Simulation summary

| formula | space group | theory | result |
|---|---|---|---|
| Au1 Hf4 N2 Zn1 | P-6m2 | DFT-r2SCAN | unscreened plasma energy of free electrons 3.83 eV; least unscreened plasma energy over polarisations 1.42 eV; lowest plasmon 15.46 eV; plasmonic quality −ε1/ε2 at 633 nm 0.11; sunlight absorbed by an opaque piece 44 %; daylight through a 10 nm film 29 % |
| Au1 Hf4 S8 | F-43m | DFT-r2SCAN | unscreened plasma energy of free electrons 2.42 eV; lowest plasmon 0.83 eV; width of clear window above plasmon 0.47 eV; sunlight absorbed by an opaque piece 71 %; daylight through a 10 nm film 57 %; mean interband ε2 from 800 to 2500 nm 0.75 |